DFT results

Sr2Hf6N9 (P-31m)
functional: DFT (r2SCAN)
unit cell volume: 236.0 Å³
number of atoms in the cell: 17

Lu3NbO7 (Cmcm)
functional: hybrid DFT (HSE06)
unit cell volume: 552.5 Å³
number of formula units Z: 4

Fe10Ga5Sn (Immm)
functional: PET-OMat-S (machine-learned potential)
unit cell volume (32 atoms): 416.0 Å³
volume per atom: 13.00 Å³

SnSi5C6 (P3m1)
functional: GFN1-xTB (tight binding)
unit cell volume: 139.0 Å³
number of atoms in the cell: 12
volume per atom: 11.59 Å³